Computed values

At the PBEsol level, Al1 Co1 (space group Pm-3m, #221) (on the lattice of RuAl) shows an electronic DOS in a window of about ±0.2 eV centered on the Fermi energy of 0.579 states/eV per atom, a Fermi-surface average of vF of 2.701 10⁵ m/s, a highest spin moment of any atom of 0.000 μ_B, a direction-averaged Drude plasma frequency of 3.693 eV and a directionally averaged resistivity–mean free path product of 17.82 10⁻¹⁶ Ω m².
At the TPSS level, Al1 Ga1 P2 (space group R3m, #160) (on the lattice of InAlP2) shows a conduction-band effective mass of 0.10 m0.
According to HSE06+D3, Au1 I1 (space group P4/nmm, #129) has a ΔEf of 0.12 eV per atom. As measured, Au1 I1 (P42/ncm) has a formation enthalpy of 0.2 kcal/mol, or 0.0043 eV/atom (298 K).
At the r2SCAN+U level, FeTiF6 (space group P-1) shows a mass density of 3.36 g/cm^3 and a ΔE vs. competing phases of -51 meV per atom.
According to PBE, Gd1 Mg1 Rh2 (space group Fm-3m, #225) has a ΔEf of -0.64 eV per atom.
At the PBEsol on HSE06 bands with spin–orbit coupling level, AlBP2 (space group R3m) (-1% biaxial strain in the (11-20) plane) shows an out-of-plane electron mobility at room temperature under in-plane strain of 660.7 cm²/Vs.
At the PBE level, the neutral point defect C_{i} in C2 Si1 Sn1 (space group P3m1, #156) (36-atom cell, from the pure elements) shows a formation energy of 3.72 eV.
According to GLLB-SC, Ge1 Mg1 N2 (space group R-3m, #166) has a hole effective mass (harmonic mean over directions) of 0.754 m0.